Computed values

stannite-type GaZn₂CuSe₄ | DD-r²SCANH with spin-orbit coupling | theoretical bandgap: 1.9 eV
Cd₂PO₅H in P1̄, No. 2 | r2SCAN meta-GGA | formation energy: -1.8 eV per atom
PdTi₃N in Pm3̄m, No. 221 | r2SCAN meta-GGA | plasma energy: 3.44 eV | rms Fermi velocity ⟨v_F²⟩^(1/2): 3.83 ×10⁵ m/s | ρ_0λ product: 16.6 ×10⁻¹⁶ Ω m²
Pd₂Si in P6̄2m, No. 189, p-type transport | r²SCAN+SOC (remark: The undoped crystal's own electrons and holes change the coefficient by 10 μV/K or more up to 10²¹ per cm³ at 300 K, up to 10²¹ at 600 K and up to 10²¹ at 900 K, and the second set's often at heavier doping and lower temperature too. Those values hang on the overlap, and on giving electrons and holes the same relaxation time. HSE06 gives these bands no gap) | peak τ-scaled power factor σS²/τ at 300 K: 1.1 ×10¹⁰ W/(m K² s) | peak τ-scaled power factor σS²/τ at 600 K: 4.5 ×10¹⁰ W/(m K² s) | peak τ-scaled power factor σS²/τ at 900 K: 9.5 ×10¹⁰ W/(m K² s)